DFT results

We ran r²SCAN on In3Pd4Sr2Sb in P-4m2, tetragonal and found that its first-neighbor distance r(Pd–In) is 2.67 angstrom, its first-neighbor distance r(Pd–Sb) is 2.71 angstrom and its first-neighbor distance r(Sr–Pd) is 3.46 angstrom.
We ran r²SCAN on Pd5Pt2Ga3 in C2/m and found that its first-neighbor distance r(Pd–Ga) is 2.54 angstrom and its first-neighbor distance r(Pt–Ga) is 2.55 angstrom.
When Ir5VHf6 in Cmmm, orthorhombic is calculated with r²SCAN, the first-neighbor distance r(Hf–Ir) is 2.81 angstrom and the first-neighbor distance r(Hf–V) is 2.81 angstrom.
When Zn3Cu2Ca3 in Cmcm, orthorhombic is calculated with r²SCAN, the first-neighbor distance r(Cu–Zn) is 2.52 angstrom, the first-neighbor distance r(Ca–Zn) is 3.01 angstrom and the first-neighbor distance r(Ca–Cu) is 3.05 angstrom.